Calculated properties

DFT (r2SCAN) run on ZrWO4 (P21/c) finished: volume of the unit cell (Z = 12) = 825.8 Å³
r2SCAN+rVV10 run on BiSe2 (C2/m, no. 12) finished: volume of the unit cell = 667.7 Å³, number of formula units Z = 8
revTPSS run on BeAl2O4 (Pnma) finished: volume of the unit cell (Z = 4) = 230.7 Å³
PET-OMat-S+D3(BJ) (machine-learned potential) run on W3MoS2Se6 (P3m1, no. 156) finished: volume of the unit cell = 231.7 Å³, number of formula units Z = 1